{"compound": "Cu2 Ge1 S1 Se2", "space_group": "Cc", "method": "r²SCAN", "cell volume V [Å³]": 490.1, "number of formula units Z": 4}
{"compound": "Ag1 Al2 Cl8 Rb1", "space_group": "P-3", "method": "r²SCAN+rVV10", "cell volume (Z = 1) [Å³]": 315.4}